DFT results

[HSE06] Hf5CrCo4 [P4/mmm, no. 123] (remark: doubtful): enthalpy of formation = -0.39 eV per atom
[r2SCAN] V3Al7 [C2/m, no. 12]: enthalpy of formation = -0.26 eV per atom
[MS1] BiCN2F [Cmcm, no. 63] (remark: doubtful: it includes the strain energy of another functional's geometry): enthalpy of formation = -0.36 eV per atom
[LDA] WMoS2Te2 [P-3m1, no. 164] (remark: doubtful: it includes the strain energy of another functional's geometry): enthalpy of formation = -0.57 eV per atom